Computed values

Formula & Space group & System & Theory & Result \\
\hline
SrNiSb & C2/m & - & r²SCAN+rVV10 & energy above hull 81 meV/atom; cohesive energy 3.92 eV/atom; states at Fermi level 0.66 per eV per atom; unenhanced Sommerfeld coefficient 4.65 mJ/(mol K²); density 5.92 g/cm³; formation energy with spin-orbit coupling -0.707 eV/atom \\
BiCu$_6$O$_8$ (bismuth copper oxide) & No. 225 & - & r²SCAN & vibrational entropy (50 K) 20 J/(mol K); vibrational entropy (100 K) 76 J/(mol K); vibrational entropy (200 K) 201 J/(mol K); vibrational entropy (298 K) 310 J/(mol K); vibrational entropy (600 K) 542 J/(mol K); vibrational entropy (1000 K) 724 J/(mol K) \\
VMo$_4$Si$_3$ (vanadium molybdenum silicide) & No. 140 & - & PBEsol+DMFT & electronic heat capacity coefficient γ 13.152 mJ/(mol K²) \\
SrIrInSn intermetallic & No. 160 & - & r²SCAN & energy above hull 85 meV/atom; cohesive energy 4.13 eV/atom; states at Fermi level 0.46 per eV per atom; unenhanced Sommerfeld coefficient 4.36 mJ/(mol K²); density 8.16 g/cm³; formation energy with spin-orbit coupling -0.480 eV/atom \\
HfZr$_2$CoNi$_2$Al$_3$ & No. 38 & +2% (001) biaxial strain & PBEsol+DMFT & electronic heat capacity coefficient γ 16.533 mJ/(mol K²) \\
Y$_2$Cr$_2$C$_3$ (yttrium chromium carbide) & No. 12 & - & r²SCAN & energy above hull 0.0 meV/atom; cohesive energy 5.78 eV/atom; states at Fermi level 0.41 per eV per atom; unenhanced Sommerfeld coefficient 6.72 mJ/(mol K²); density 5.59 g/cm³ \\
Ba$_5$P$_2$O$_2$ & No. 46 & - & r²SCAN+rVV10 & vibrational entropy (50 K) 66.6 J/(mol K); vibrational entropy (100 K) 154.8 J/(mol K); vibrational entropy (200 K) 279.9 J/(mol K); vibrational entropy (298 K) 362.7 J/(mol K); vibrational entropy (600 K) 514.8 J/(mol K); vibrational entropy (1000 K) 629.1 J/(mol K) \\
ScTe$_2$ (scandium telluride) & No. 164 & - & r²SCAN+rVV10, harmonic & ratio of the lowest phonon gap's upper edge to its lower (1 if there is no gap) by r2SCAN 1.09; zero-point energy by r2SCAN 23.1 meV per atom; vibrational entropy at 298 K by r2SCAN 126.3 J/(mol K) \\
V$_3$AlC (vanadium aluminum carbide) & No. 62 & - & r²SCAN & energy above hull 119 meV/atom; cohesive energy 5.43 eV/atom; states at Fermi level 0.74 per eV per atom; unenhanced Sommerfeld coefficient 8.75 mJ/(mol K²); density 5.24 g/cm³ \\
LaY$_2$Ni intermetallic & No. 63 & - & r²SCAN & energy above hull 38 meV/atom; cohesive energy 4.36 eV/atom; states at Fermi level 0.95 per eV per atom; unenhanced Sommerfeld coefficient 8.96 mJ/(mol K²); density 5.50 g/cm³ \\
B19′ NiTi & - & - & PBEsol+DMFT & electronic heat capacity coefficient γ 2.870 mJ/(mol K²) \\
Zn$_3$BeTe$_4$ (zinc beryllium telluride) & No. 215 & element: Te & PBEsol, harmonic, at constant volume & harmonic heat capacity at 298 K by PBEsol 186.4 J/(mol K) \\
Sr$_2$Ag$_4$BiSb$_3$ (strontium silver bismuth antimonide) & No. 115 & - & r²SCAN+rVV10 & energy above hull 47 meV/atom; cohesive energy 3.23 eV/atom; states at Fermi level 0.25 per eV per atom; unenhanced Sommerfeld coefficient 5.8 mJ/(mol K²); density 7.47 g/cm³; formation energy with spin-orbit coupling -0.471 eV/atom \\
HfMn$_2$Ge$_2$ (hafnium manganese germanide) & No. 139 & - & r²SCAN & energy above hull 110 meV/atom; cohesive energy 4.45 eV/atom; states at Fermi level 0.46 per eV per atom; unenhanced Sommerfeld coefficient 5.40 mJ/(mol K²); density 9.34 g/cm³; formation energy with spin-orbit coupling -0.329 eV/atom \\
Zr4CoGa3 & Pmm2 & - & r²SCAN & energy above hull 67 meV/atom; cohesive energy 5.06 eV/atom; states at Fermi level 0.60 per eV per atom; unenhanced Sommerfeld coefficient 11.28 mJ/(mol K²); density 7.06 g/cm³ \\
BaRuO$_3$ (barium ruthenium oxide) & No. 186 & +3% (10-10) biaxial strain & PBEsol+DMFT & electronic heat capacity coefficient γ 17.175 mJ/(mol K²) \\
Zr$_5$Co$_2$Ni intermetallic & No. 140 & - & r²SCAN & energy above hull 116 meV/atom; cohesive energy 5.48 eV/atom; states at Fermi level 1.10 per eV per atom; unenhanced Sommerfeld coefficient 20.64 mJ/(mol K²); density 7.30 g/cm³ \\
Ni$_9$Pt$_2$Ge (nickel platinum germanide) & No. 123 & - & r²SCAN & energy above hull 21 meV/atom; cohesive energy 4.88 eV/atom; states at Fermi level 1.05 per eV per atom; unenhanced Sommerfeld coefficient 29.6 mJ/(mol K²); density 11.81 g/cm³; formation energy with spin-orbit coupling -0.119 eV/atom \\
FePt$_{12}$In$_3$ intermetallic & No. 123 & - & r²SCAN & energy above hull 0.0 meV/atom; cohesive energy 5.40 eV/atom; states at Fermi level 0.73 per eV per atom; unenhanced Sommerfeld coefficient 27.4 mJ/(mol K²); density 18 g/cm³; formation energy with spin-orbit coupling -0.369 eV/atom \\
Sr2ZnIn7 & P-4m2 & - & r²SCAN & energy above hull 26 meV/atom; cohesive energy 2.57 eV/atom; states at Fermi level 0.26 per eV per atom; unenhanced Sommerfeld coefficient 6.1 mJ/(mol K²); density 6.25 g/cm³ \\
Mn2GeAs3 & Imm2 & - & r²SCAN, quasi-harmonic to first order, at constant pressure, with the electrons' part, if any & heat capacity at constant pressure at 300 K by r2SCAN 142.2 J/(mol K) \\
Co$_2$Ag$_3$Al$_3$ intermetallic & No. 123 & - & PBEsol+DMFT & electronic heat capacity coefficient γ 19.472 mJ/(mol K²) \\
BiZrGe$_2$O$_8$ & No. 119 & - & r²SCAN & energy above hull 93 meV/atom; cohesive energy 5.26 eV/atom; states at Fermi level 0.19 per eV per atom; unenhanced Sommerfeld coefficient 5.5 mJ/(mol K²); density 6.36 g/cm³; formation energy with spin-orbit coupling -2.010 eV/atom \\
Ag$_5$AlS$_4$ (silver aluminum sulfide) & No. 82 & - & PET-MAD, harmonic, on a structure that the potential relaxed and DFT didn't & ratio of the lowest phonon gap's upper edge to its lower (1 if there is no gap) by a learned potential 1.08; zero-point energy by a learned potential 30.7 meV per atom; vibrational entropy at 298 K by a learned potential 392 J/(mol K) \\
Pd8AgSn2 & Immm & - & r²SCAN & energy above hull 43 meV/atom; cohesive energy 4.18 eV/atom; states at Fermi level 0.33 per eV per atom; unenhanced Sommerfeld coefficient 8.5 mJ/(mol K²); density 10.91 g/cm³; formation energy with spin-orbit coupling -0.335 eV/atom \\
Sc$_4$Mg$_3$Au intermetallic & No. 123 & - & r²SCAN & energy above hull 38 meV/atom; cohesive energy 3.34 eV/atom; states at Fermi level 0.68 per eV per atom; unenhanced Sommerfeld coefficient 12.80 mJ/(mol K²); density 4.23 g/cm³; formation energy with spin-orbit coupling -0.263 eV/atom \\
Au5In & R32 & - & r²SCAN & energy above hull 0.0 meV/atom; cohesive energy 3.35 eV/atom; states at Fermi level 0.29 per eV per atom; unenhanced Sommerfeld coefficient 4.02 mJ/(mol K²); density 16.85 g/cm³; formation energy with spin-orbit coupling -0.094 eV/atom \\
CsCl-type PdIn & - & - & r²SCAN, harmonic & ratio of the lowest phonon gap's upper edge to its lower (1 if there is no gap) by r2SCAN 1; zero-point energy by r2SCAN 19.2 meV per atom; vibrational entropy at 298 K by r2SCAN 89.8 J/(mol K) \\
CaScAl intermetallic & No. 194 & - & r²SCAN & energy above hull 122 meV/atom; cohesive energy 3.43 eV/atom; states at Fermi level 0.22 per eV per atom; unenhanced Sommerfeld coefficient 1.56 mJ/(mol K²); density 2.48 g/cm³ \\
Ca$_3$Ag$_8$Au intermetallic & No. 160 & - & r²SCAN & energy above hull 70 meV/atom; cohesive energy 2.96 eV/atom; states at Fermi level 0.39 per eV per atom; unenhanced Sommerfeld coefficient 11.2 mJ/(mol K²); density 7.83 g/cm³; formation energy with spin-orbit coupling -0.238 eV/atom \\
FeAuSb4 & P2/m & +3% biaxial strain in the (001) plane & PBEsol+DMFT & electronic heat capacity coefficient γ 13.368 mJ/(mol K²) \\
CaAu$_6$Al intermetallic & No. 123 & - & r²SCAN & energy above hull 63 meV/atom; cohesive energy 3.68 eV/atom; states at Fermi level 0.40 per eV per atom; unenhanced Sommerfeld coefficient 7.60 mJ/(mol K²); density 12.87 g/cm³; formation energy with spin-orbit coupling -0.411 eV/atom \\